Computed values

Ti₂SiSb₃ in P4̄m2 | r²SCAN | Ti 3d partial density of states at the Fermi level per eV per Ti atom: 0.72 | Si 3p partial density of states at the Fermi level per eV per Si atom: 0.095 | Sb 5s partial density of states at the Fermi level per eV per Sb atom: 0.013 | Sb 5p partial density of states at the Fermi level per eV per Sb atom: 0.14